Simulation summary

Rh2MgY (P4/mmm) by r2SCAN → yttrium 4d density of states at the Fermi energy per eV per yttrium atom 0.25, rhodium 4d density of states at the Fermi energy per eV per rhodium atom 0.36
Pd2F5 (P-1) by HSE06 → calculated minimum vertical gap between the valence and conduction bands 2.37 eV
PtTiO4 (I41md), holes by HSE06 with spin–orbit coupling → S (300 K, doping 1e+18 cm⁻³) 641 μV K⁻¹, S (300 K, doping 1e+19 cm⁻³) 443 μV K⁻¹, S (300 K, doping 1e+20 cm⁻³) 250 μV K⁻¹, S (300 K, doping 1e+21 cm⁻³) 89 μV K⁻¹
ScSrAs (P4/nmm) by r2SCAN+rVV10 → Js 0.12 T, spin polarization P at the Fermi energy -6 %